Simulation summary

At the PBEsol+DMFT level, Al₅HfNi₂ (No. 139) (-4.5% (001) biaxial strain) shows an electronic specific-heat coefficient γ of 4.720 mJ/(mol K²).

According to PBEsol+DMFT, CoGe₂Ni₃Si₂Y₂ (No. 24) has an electronic specific-heat coefficient γ of 21.01 mJ/(mol K²).

At the PBEsol+DMFT level, Mo₃Sb₂Ti₃ (No. 155) shows an electronic specific-heat coefficient γ of 11.928 mJ/(mol K²).

According to PBEsol+DMFT, Fe4Co3NiB4 (Amm2) has an electronic specific-heat coefficient γ of 133.6 mJ/(mol K²).

At the PBEsol+DMFT level, CuTe₂Ti₆ (No. 189) shows an electronic specific-heat coefficient γ of 15.039 mJ/(mol K²).

According to PBEsol+DMFT, C₂Sn₂TiZr₃ (No. 156) has an electronic specific-heat coefficient γ of 10.640 mJ/(mol K²).

According to PBEsol+DMFT, Al₄Ni (No. 166) has an electronic specific-heat coefficient γ of 5.630 mJ/(mol K²).

According to PBEsol+DMFT, WCr3P6Sb2 (Cm) has an electronic specific-heat coefficient γ of 11.80 mJ/(mol K²).

At the PBEsol+DMFT level, a (010)-oriented surface of CoPS (cobalt phosphosulfide) (No. 31) (slab thickness = 4.4 Å) shows an electronic specific-heat coefficient γ of 8.553 mJ/(mol K²).

According to PBEsol+DMFT, a (101)-oriented surface of Co₂Ni₄Zr (No. 139) (slab thickness = 7.3 Å) has an electronic specific-heat coefficient γ of 70.70 mJ/(mol K²).

At the PBEsol+DMFT level, a (100)-oriented surface of CaGa₄Ti₂ (No. 139) (slab thickness = 3.4 Å) shows an electronic specific-heat coefficient γ of 20.223 mJ/(mol K²).

According to PBEsol+DMFT, LiNi5 (P-62m) has an electronic specific-heat coefficient γ of 99.24 mJ/(mol K²).

At the PBEsol+DMFT level, SmNiO3 (Pm-3m) (started as Pm-3m) shows an electronic specific-heat coefficient γ of 6.745 mJ/(mol K²).

According to PBEsol+DMFT, NbS₅V (No. 129) has an electronic specific-heat coefficient γ of 4.305 mJ/(mol K²).

According to PBEsol+DMFT, Au₄NbZn₃ (No. 123) has an electronic specific-heat coefficient γ of 8.032 mJ/(mol K²).

At the PBEsol+DMFT level, Al₅CoNbRu₅ (No. 119) shows an electronic specific-heat coefficient γ of 17.20 mJ/(mol K²).

According to PBEsol+DMFT, CCoPtY₂ (No. 123) has an electronic specific-heat coefficient γ of 7.030 mJ/(mol K²).

According to PBEsol+DMFT, Ga₃LaRh (No. 42) has an electronic specific-heat coefficient γ of 7.425 mJ/(mol K²).

According to PBEsol+DMFT, CoNi₃ (No. 123) has an electronic specific-heat coefficient γ of 98.28 mJ/(mol K²).

At the PBEsol+DMFT level, Pt₂RhTa₃ (No. 123) shows an electronic specific-heat coefficient γ of 9.738 mJ/(mol K²).

At the PBEsol+DMFT level, Mn₅Ni (No. 47) shows an electronic specific-heat coefficient γ of 27.456 mJ/(mol K²).

According to PBEsol+DMFT, CoPtAl2 (P21) (-0.75% uniaxial strain along [100]) has an electronic specific-heat coefficient γ of 12.136 mJ/(mol K²).

According to PBEsol+DMFT, SrRh2Ga2 (I4/mmm) has an electronic specific-heat coefficient γ of 3.175 mJ/(mol K²).

According to PBEsol+DMFT, BaMn₄P₄Y (No. 123) (at a pressure of 4.5 GPa) has an electronic specific-heat coefficient γ of 84.57 mJ/(mol K²).